DFT results

compound; space group; case; theory; remark; result
GaNbO4; P2/c; electrons; HSE06+SOC; -; maximum power factor per unit relaxation time (PF/τ) for Seebeck magnitudes ≥ 100 μV/K at 300 K 14 ×10¹⁰ W/(m K² s)
CdBeTe2; Pmn21; electrons as charge carriers; HSE06+SOC; -; maximum power factor per unit relaxation time (PF/τ) for Seebeck magnitudes ≥ 100 μV/K at 600 K 28 ×10¹⁰ W/(m K² s)
MoP2 (molybdenum diphosphide); Cmc21; p-type conduction; HSE06+SOC; -; "peak thermoelectric power factor per relaxation time at 300 K 0.15 ×10¹⁰ W/(m K² s); peak thermoelectric power factor per relaxation time at 600 K 0.71 ×10¹⁰ W/(m K² s); peak thermoelectric power factor per relaxation time at 900 K 1.5 ×10¹⁰ W/(m K² s)"
chalcopyrite InAlAs2; I-42d; electrons as charge carriers; HSE06+SOC; -; "peak thermoelectric power factor per relaxation time at 300 K 3.4 ×10¹⁰ W/(m K² s); peak thermoelectric power factor per relaxation time at 600 K 23 ×10¹⁰ W/(m K² s); peak thermoelectric power factor per relaxation time at 900 K 60 ×10¹⁰ W/(m K² s)"
AsP3; Cm; electrons as charge carriers; r²SCAN+SOC; The undoped crystal's own electrons and holes change the coefficient by 10 μV/K or more up to 10¹⁸ per cm³ at 300 K, up to 10²⁰ at 600 K and up to 10²⁰ at 900 K, and the second set's often at heavier doping and lower temperature too. Those values hang on the gap, and on giving electrons and holes the same relaxation time. r2SCAN usually makes a gap too narrow. HSE06 gives these bands a gap of 0.55 eV; "peak thermoelectric power factor per relaxation time at 300 K 21 ×10¹⁰ W/(m K² s); peak thermoelectric power factor per relaxation time at 600 K 62 ×10¹⁰ W/(m K² s); peak thermoelectric power factor per relaxation time at 900 K 110 ×10¹⁰ W/(m K² s)"
Yb4Mg3H14; P-62m; holes; r²SCAN+SOC; "The undoped crystal's own electrons and holes change the coefficient by 10 μV/K or more up to 10¹⁹ per cm³ at 300 K, up to 10²¹ at 600 K and up to 10²¹ at 900 K, and the second set's often at heavier doping and lower temperature too. Those values, of which some even have their sign reversed, hang on the gap, and on giving electrons and holes the same relaxation time. r2SCAN usually makes a gap too narrow. HSE06 gives these bands a gap of 1.83 eV; The holes are so heavy that they may hop rather than move in bands, which the calculation assumes"; peak thermoelectric power factor per relaxation time at 300 K 1.9 ×10¹⁰ W/(m K² s)
AgZnPS4; Pna21; p-type conduction; HSE06+SOC; -; maximum power factor per unit relaxation time (PF/τ) for Seebeck magnitudes ≥ 100 μV/K at 300 K 8.0 ×10¹⁰ W/(m K² s)
MgGa4O7; C2/c; holes; r²SCAN+SOC; -; "peak thermoelectric power factor per relaxation time at 300 K 5.8 ×10¹⁰ W/(m K² s); peak thermoelectric power factor per relaxation time at 600 K 7.8 ×10¹⁰ W/(m K² s); peak thermoelectric power factor per relaxation time at 900 K 8.8 ×10¹⁰ W/(m K² s)"
Cd2SnGeAs4; I-4; electrons as charge carriers; HSE06+SOC; -; "peak thermoelectric power factor per relaxation time at 300 K 0.68 ×10¹⁰ W/(m K² s); peak thermoelectric power factor per relaxation time at 600 K 1.9 ×10¹⁰ W/(m K² s); peak thermoelectric power factor per relaxation time at 900 K 3.6 ×10¹⁰ W/(m K² s)"
Sr2ZnAsP; Cmc21; electrons as charge carriers; HSE06+SOC; -; "maximum power factor per unit relaxation time (PF/τ) for Seebeck magnitudes ≥ 100 μV/K at 300 K 4.9 ×10¹⁰ W/(m K² s); maximum power factor per unit relaxation time (PF/τ) for Seebeck magnitudes ≥ 100 μV/K at 600 K 14 ×10¹⁰ W/(m K² s); maximum power factor per unit relaxation time (PF/τ) for Seebeck magnitudes ≥ 100 μV/K at 900 K 31 ×10¹⁰ W/(m K² s)"
La3WN5; I4/mcm; electrons as charge carriers; HSE06+SOC; -; "peak thermoelectric power factor per relaxation time at 300 K 17 ×10¹⁰ W/(m K² s); peak thermoelectric power factor per relaxation time at 600 K 37 ×10¹⁰ W/(m K² s); peak thermoelectric power factor per relaxation time at 900 K 47 ×10¹⁰ W/(m K² s)"
BaAl4O7; C2/c; holes; HSE06+SOC; -; "peak thermoelectric power factor per relaxation time at 300 K 15 ×10¹⁰ W/(m K² s); peak thermoelectric power factor per relaxation time at 600 K 21 ×10¹⁰ W/(m K² s); peak thermoelectric power factor per relaxation time at 900 K 24 ×10¹⁰ W/(m K² s)"
KYO2; R-3m; electrons as charge carriers; r²SCAN+SOC; -; "peak thermoelectric power factor per relaxation time at 300 K 12 ×10¹⁰ W/(m K² s); peak thermoelectric power factor per relaxation time at 600 K 33 ×10¹⁰ W/(m K² s); peak thermoelectric power factor per relaxation time at 900 K 60 ×10¹⁰ W/(m K² s)"
AgGaSnTe4; I-4; p-type conduction; r²SCAN+SOC; The undoped crystal's own electrons and holes change the coefficient by 10 μV/K or more up to 10¹⁹ per cm³ at 900 K, and the second set's often at heavier doping and lower temperature too. Those values hang on the gap, and on giving electrons and holes the same relaxation time. r2SCAN usually makes a gap too narrow. HSE06 gives these bands a gap of 0.96 eV; "peak thermoelectric power factor per relaxation time at 300 K 6.2 ×10¹⁰ W/(m K² s); peak thermoelectric power factor per relaxation time at 600 K 21 ×10¹⁰ W/(m K² s); peak thermoelectric power factor per relaxation time at 900 K 35 ×10¹⁰ W/(m K² s)"
AgBiSCl2; Cmcm; p-type conduction; HSE06+SOC; -; maximum power factor per unit relaxation time (PF/τ) for Seebeck magnitudes ≥ 100 μV/K at 300 K 14 ×10¹⁰ W/(m K² s)
Y2GeNbN5; Cmc21; electrons as charge carriers; HSE06+SOC; -; "peak thermoelectric power factor per relaxation time at 300 K 3.9 ×10¹⁰ W/(m K² s); peak thermoelectric power factor per relaxation time at 600 K 11 ×10¹⁰ W/(m K² s); peak thermoelectric power factor per relaxation time at 900 K 20 ×10¹⁰ W/(m K² s)"